First-principles data

## tetragonal Al2VO4(PO4) (No. 81)
DFT-r2SCAN results
magnetic moment per atom: 0.0 Bohr magnetons per atom

## orthorhombic tungsten cobalt silicide WCoSi (No. 62)
DFT-r2SCAN results
magnetic moment per atom: 0.0 Bohr magnetons per atom

## tetragonal intermetallic BaPdBi3 (No. 107)
DFT-r2SCAN results
magnetic moment per atom: 0.0 Bohr magnetons per atom

## monoclinic ordered SnSe0.5S0.5 (No. 11)
rev-vdW-DF2 results
magnetic moment per atom: 0.0 Bohr magnetons per atom

## triclinic silver titanium chloride AgTiCl6 (No. 2)
r2SCAN+U+rVV10 results
magnetic moment per atom: 0.0 Bohr magnetons per atom

## monoclinic lanthanum iridium carbide LaIrC2 (No. 9)
DFT-r2SCAN results
magnetic moment per atom: 0.0 Bohr magnetons per atom

## HfAlGe (Cmcm)
DFT-r2SCAN results
magnetic moment per atom: 0.0 Bohr magnetons per atom

## NiPd2Be2 (I4/mmm)
DFT-r2SCAN results
magnetic moment per atom: 0.0 Bohr magnetons per atom

## trigonal rubidium copper sulfide RbCu3S2 (No. 164)
r2SCAN+rVV10 results
magnetic moment per atom: 0.0 Bohr magnetons per atom

## TlO(NO3) (Pcca)
r2SCAN+rVV10 results
magnetic moment per atom: 0.0 Bohr magnetons per atom

## cubic europium hafnium oxide EuHfO3 (No. 221)
r2SCAN+rVV10 results
magnetic moment per atom: 1.4 Bohr magnetons per atom

## tetragonal palladium platinum tin phosphide PdPt4SnP (No. 123)
DFT-r2SCAN results
magnetic moment per atom: 0.0 Bohr magnetons per atom

## tetragonal LaMnSbO (No. 129)
DFT-r2SCAN results
magnetic moment per atom: 0.0 Bohr magnetons per atom

## CaAg6O8 (Fm-3m)
DFT-r2SCAN results
magnetic moment per atom: 0.0 Bohr magnetons per atom

## cubic intermetallic La6Pd13Cd4 (No. 229)
DFT-r2SCAN results
magnetic moment per atom: 0.0 Bohr magnetons per atom

## monoclinic barium thorium iodide BaThI6 (No. 5)
DFT-r2SCAN results
magnetic moment per atom: 0.0 Bohr magnetons per atom

## trigonal cesium niobium vanadium bromide Cs2NbVBr6 (No. 164)
r2SCAN+U+rVV10 results
magnetic moment per atom: 0.0 Bohr magnetons per atom

## monoclinic titanium osmium phosphide TiOsP2 (No. 11)
r2SCAN+rVV10 results
magnetic moment per atom: 0.0 Bohr magnetons per atom

## Ru2Os5B4 (R-3m)
DFT-r2SCAN results
magnetic moment per atom: 0.0 Bohr magnetons per atom

## cubic hafnium osmium boride HfOs3B (No. 221)
DFT-r2SCAN results
magnetic moment per atom: 0.0 Bohr magnetons per atom

## triclinic PdBrCl (No. 2)
rev-vdW-DF2 results
magnetic moment per atom: 0.0 Bohr magnetons per atom

## K2TaSbO6 (R-3m)
DFT-r2SCAN results
magnetic moment per atom: 0.0 Bohr magnetons per atom

## half-Heusler LiAlGe
DFT-r2SCAN results
magnetic moment per atom: 0.0 Bohr magnetons per atom

## KNa2Ni2N2 (P4/mbm)
r2SCAN+rVV10 results
magnetic moment per atom: 0.0 Bohr magnetons per atom